* LiSr2AgSb2 (P-6m2): MACE-MPA-0 (machine-learned potential) elastic tensor component C44 28.51 GPa, ν_H 0.213, polycrystalline P-wave velocity 3.746 km/s, polycrystalline transverse sound velocity 2.262 km/s, Debye characteristic temperature from elastic data 244.7 K
* Li₃CeBi₂ (P3̄m1, No. 164): r2SCAN meta-GGA bulk modulus B 39 GPa